First-principles data

Compound & Space group & Functional & Remark & Energy of mixing from KCl and KBr in the Fm-3m structure [meV/atom] \\
\hline
cubic Br$_{3}$ClK$_{4}$ & Pm$\bar{3}$m & DFT-HSE06 & doubtful: it includes the strain energy of another functional's geometry & 6.622 \\